Crystal & Symmetry & Functional & Result \\
\hline
RbNaNp2Br8 & P-1 & r2SCAN+rVV10 & closest Np–Br contact distance 2.84 angstrom; closest Na–Br contact distance 2.89 angstrom; closest Rb–Br contact distance 3.25 angstrom \\
LaTi$_{2}$Si$_{2}$N & I4/mmm & DFT-PBEsol & lowest zone-center optical phonon frequency (negative if imaginary) 107.3 cm^-1; phonon resistivity ρ$_{ph}$ perpendicular to c at T = 300 K 97.88 micro-ohm cm; c-axis ρ$_{e}$-ph at 300 K 80.24 micro-ohm cm; λ$_{ep}$ 0.794; electron mean free path (EMFP) at 300 K 1.885 nm \\